r2SCAN, harmonic, at constant volume gives CaGeO3 perovskite (Pnma) a CV(298 K) from r2SCAN harmonic phonons of 95.0 J/(mol K).

r2SCAN, harmonic, at constant volume gives calcium tin oxide (CaSn5O11) (Cmcm) a CV(298 K) from r2SCAN harmonic phonons of 323 J/(mol K).

r2SCAN, harmonic, at constant volume gives strontium zinc oxide (SrZn2O3) (Cmc21) a CV(298 K) from r2SCAN harmonic phonons of 124.2 J/(mol K).

r2SCAN, harmonic, at constant volume gives La2MgGeO6 (R-3) a CV(298 K) from r2SCAN harmonic phonons of 194 J/(mol K).

r2SCAN, harmonic, at constant volume gives LiBa2Mg2Ga5N8 (P2/m) a CV(298 K) from r2SCAN harmonic phonons of 346 J/(mol K).

r2SCAN+rVV10, harmonic, at constant volume gives Ag2CdGeS4 (Pmn21) a CV(298 K) from r2SCAN harmonic phonons of 182.4 J/(mol K).

r2SCAN, harmonic, at constant volume gives cadmium manganese oxide (Cd6MnO8) (Fm-3m) a CV(298 K) from r2SCAN harmonic phonons of 315 J/(mol K).

r2SCAN, harmonic, at constant volume predicts that orthorhombic sodium tantalum oxide (NaTaO3) (Pnma) (element: Na) has a CV(298 K) from r2SCAN harmonic phonons of 99.5 J/(mol K).

r2SCAN, harmonic, at constant volume gives BaCuScTe3 (Cmcm) a CV(298 K) from r2SCAN harmonic phonons of 145.8 J/(mol K).

r2SCAN, harmonic, at constant volume gives tantalum cobalt boride (TaCo2B2) (I4/mmm) a CV(298 K) from r2SCAN harmonic phonons of 95.0 J/(mol K).

r2SCAN, harmonic, at constant volume predicts that zirconium niobium carbide (Zr3NbC4) (R-3m) has a CV(298 K) from r2SCAN harmonic phonons of 149.6 J/(mol K).

r2SCAN, harmonic, at constant volume predicts that B-phase vanadium dioxide (VO2) has a CV(298 K) from r2SCAN harmonic phonons of 56.4 J/(mol K). When V2O4 (α, P21/c) is measured, the heat capacity is 27.96 cal/(mol K) (298 K).

r2SCAN+rVV10, harmonic, at constant volume gives Ag2GeS3 (Cmc21) a CV(298 K) from r2SCAN harmonic phonons of 137.4 J/(mol K).

r2SCAN, harmonic, at constant volume gives hafnium silicide (Hf2Si3) (P-4m2) a CV(298 K) from r2SCAN harmonic phonons of 111.0 J/(mol K).

r2SCAN, harmonic, at constant volume predicts that cubic potassium trifluorozincate (KZnF3) (element: F) has a CV(298 K) from r2SCAN harmonic phonons of 112.0 J/(mol K).

r2SCAN, harmonic, at constant volume gives HfZr7O12S4 (P2221) a CV(298 K) from r2SCAN harmonic phonons of 470 J/(mol K).